Computed values

According to r²SCAN, YScGe in #189 has an unscreened free-carrier plasma energy ħω_p of 1.82 eV, a lowest bare plasma energy over all polarisations of 1.34 eV, a lowest plasmon frequency of 14.80 eV, a total solar absorptance of an opaque surface of 55 %, a visible light transmission (VLT) through a 10 nm film of 28 % and a spectral width of the hyperbolic regime of 0.00 eV.